tetragonal Th₂Al [I4/mcm] by SevenNet-0 (machine-learned potential) → unit cell volume (12 atoms) 338.5 Å³
cubic Y₂NiZn [Fm3̄m] by PET-OMat-S (machine-learned potential) → unit cell volume (Z = 4) 334.5 Å³